We ran AM05 on Li2CdSnTeSe3 [Cm, No. 8] (remark: doubtful: it includes the strain energy of another functional's geometry) and found that its Li2CdSnTe4–Li2CdSnSe4 mixing energy (I-42m endmembers as reference) is 5.009 meV atom⁻¹.